{"formula": "Fe3Al2Si3O12", "sg": "Ia-3d, No. 230", "case": "element: Fe", "observed": "heat capacity 356 J/(mol K) (almandine (garnet))", "xc": "a learned potential, harmonic, at constant volume, on a structure that the potential relaxed and DFT didn't", "harmonic phonon heat capacity at 298 K calculated with a machine-learned potential [J/(mol K)]": 330}
{"formula": "Nb4Co3Rh", "sg": "Fmm2, No. 42", "xc": "PBEsol+DMFT", "linear specific heat coefficient γ [mJ/(mol K²)]": 26.224}
{"formula": "MnAl3", "sg": "Pmmn, No. 59", "observed": "MnAl3 (phase not stated): density 3.896 g/cm³ (X-ray)", "xc": "r²SCAN", "formation energy relative to the convex hull [meV per atom]": 20, "cohesive energy [eV per atom]": 3.70, "electronic DOS g(EF) [per eV per atom]": 0.21, "band-structure Sommerfeld coefficient γ_band [mJ/(mol K²)]": 1.96, "crystallographic density Dx [g cm⁻³]": 3.93}
{"formula": "Ba3Al10GeO20", "sg": "C2/m, No. 12", "xc": "r²SCAN", "vibrational entropy at 50 K [J/(mol K)]": 34, "vibrational entropy at 100 K [J/(mol K)]": 126, "vibrational entropy at 200 K [J/(mol K)]": 343, "vibrational entropy at 298 K [J/(mol K)]": 544, "vibrational entropy at 600 K [J/(mol K)]": 1020, "vibrational entropy at 1000 K [J/(mol K)]": 1421}
{"formula": "Ga9As8N", "sg": "P31m, No. 157", "xc": "r²SCAN", "formation energy relative to the convex hull [meV per atom]": 87, "cohesive energy [eV per atom]": 3.35, "electronic DOS g(EF) [per eV per atom]": 0.002, "band-structure Sommerfeld coefficient γ_band [mJ/(mol K²)]": 0.11, "crystallographic density Dx [g cm⁻³]": 5.40}
{"formula": "AlVO4", "sg": "P3_121, No. 152", "case": "element: V", "xc": "r2SCAN+U, harmonic", "ω_upper/ω_lower of the lowest-lying phonon gap (r2SCAN+U, 1 if none)": 1.03, "zero-point vibrational energy (ZPVE) calculated with r2SCAN+U [meV per atom]": 84.5, "vibrational entropy at 298 K (r2SCAN+U) [J/(mol K)]": 112.2, "centroid of the V partial vibrational DOS (r2SCAN+U) [1/cm]": 428, "V mean force constant ⟨F⟩ from r2SCAN+U [N/m]": 851}
{"formula": "Ag5Pt4Ni", "sg": "Pmmm, No. 47", "xc": "PBEsol+DMFT", "linear specific heat coefficient γ [mJ/(mol K²)]": 20.41}
{"formula": "amorphous Co–Fe–B (63 at.% Co, 19 at.% Fe and 18 at.% B)", "xc": "r²SCAN", "remark": "a learned potential made the glass", "vibrational entropy at room temperature [k_B per atom]": 3.04, "zero-point energy [meV per atom]": 47.8}
{"formula": "Cr4Rh3Pt", "sg": "Pmma", "xc": "r²SCAN", "cohesive energy [eV per atom]": 4.70, "electronic DOS g(EF) [per eV per atom]": 0.87, "band-structure Sommerfeld coefficient γ_band [mJ/(mol K²)]": 16.40, "crystallographic density Dx [g cm⁻³]": 10.71, "formation energy per atom including spin-orbit coupling [eV per atom]": -0.208}
{"formula": "Hf3VFe4", "sg": "P4/mmm, No. 123", "xc": "PBEsol+DMFT", "linear specific heat coefficient γ [mJ/(mol K²)]": 26.728}
{"formula": "V4N2AsSb", "sg": "P-6m2, No. 187", "xc": "PBEsol+DMFT", "linear specific heat coefficient γ [mJ/(mol K²)]": 27.144}
{"formula": "Sr2NiAu3Sn4", "sg": "P-4m2, No. 115", "xc": "r²SCAN", "formation energy relative to the convex hull [meV per atom]": 63, "cohesive energy [eV per atom]": 3.67, "electronic DOS g(EF) [per eV per atom]": 0.49, "band-structure Sommerfeld coefficient γ_band [mJ/(mol K²)]": 11.5, "crystallographic density Dx [g cm⁻³]": 8.93, "formation energy per atom including spin-orbit coupling [eV per atom]": -0.527}
{"formula": "ScFeSi", "sg": "P4/nmm, No. 129", "xc": "PBEsol+DMFT", "linear specific heat coefficient γ [mJ/(mol K²)]": 7.671}
{"formula": "CoPtCu10", "sg": "C2/m, No. 12", "case": "under 1.5 GPa pressure", "xc": "PBEsol+DMFT", "linear specific heat coefficient γ [mJ/(mol K²)]": 50.89}
{"formula": "HfCoRhAl", "sg": "F-43m, No. 216", "xc": "r²SCAN", "formation energy relative to the convex hull [meV per atom]": 1, "cohesive energy [eV per atom]": 5.85, "electronic DOS g(EF) [per eV per atom]": 0.28, "band-structure Sommerfeld coefficient γ_band [mJ/(mol K²)]": 2.68, "crystallographic density Dx [g cm⁻³]": 10.41, "formation energy per atom including spin-orbit coupling [eV per atom]": -0.826}
{"formula": "BaAu2VSe4", "sg": "I222", "xc": "r2SCAN+rVV10", "formation energy relative to the convex hull [meV per atom]": 84, "cohesive energy [eV per atom]": 4.07, "electronic DOS g(EF) [per eV per atom]": 0.09, "band-structure Sommerfeld coefficient γ_band [mJ/(mol K²)]": 1.76, "crystallographic density Dx [g cm⁻³]": 6.93, "formation energy per atom including spin-orbit coupling [eV per atom]": -0.857}